Simulation summary

r2SCAN meta-GGA run on Sr2PtSbO6 [C2/m] finished: rms displacement at 298 K (Sr, a) = 0.086 Å, rms displacement at 298 K (Sr, b) = 0.093 Å, rms displacement at 298 K (Sr, c) = 0.082 Å, rms displacement at 298 K (Pt, a) = 0.068 Å, rms displacement at 298 K (Pt, b) = 0.059 Å, rms displacement at 298 K (Pt, c) = 0.060 Å